First-principles data

When Cu2SO4 [Fddd] is calculated with PBE, the volume of the unit cell is 813.1 Å³ and the number of atoms in the cell is 56.

We ran r2SCAN on rhombohedral SrLa2O3S [No. 160] and found that its volume of the unit cell (hexagonal axes, 21 atoms) is 403.6 Å³.

We ran PBEsol on tetragonal Hf4GaSi [No. 97] and found that its volume of the unit cell (12 atoms) is 223.9 Å³.

We ran HSE06 on tetragonal Au3Sb [No. 139] and found that its volume of the unit cell (Z = 2) is 154.9 Å³ and its volume per atom is 19.37 Å³.

We ran PBEsol on rhombohedral CsNi3Ge4 [No. 166] and found that its volume of the unit cell (hexagonal axes) is 925.4 Å³, its number of formula units Z is 6 and its volume per atom is 19.28 Å³.

When cubic UO2 is calculated with PBEsol, the volume of the unit cell (Z = 4) is 153.2 Å³.

We ran r2SCAN on tetragonal YCoCuGe2 [No. 119] and found that its volume of the unit cell is 164.0 Å³ and its number of atoms in the cell is 10.

When orthorhombic CaTiO3 [No. 38] is calculated with PBE, the volume of the unit cell is 119.8 Å³, the number of atoms in the cell is 10 and the volume per atom is 11.98 Å³.

When wulfenite (PbMoO4) is calculated with LDA, the volume of the unit cell (Z = 4) is 335.8 Å³.

We ran rigid-ion Morse (force field) on Sr2ZrTiO6 [I4/m] and found that its volume of the unit cell (20 atoms) is 261.9 Å³ and its volume per atom is 13.10 Å³.

We ran r²SCAN+rVV10 on TeF2 [Pnn2] and found that its volume of the unit cell is 103.6 Å³ and its number of atoms in the cell is 6.

We ran MACE-MPA-0 (machine-learned potential) on orthorhombic Ti3GaC [No. 63] and found that its volume of the unit cell is 281.4 Å³ and its number of formula units Z is 4.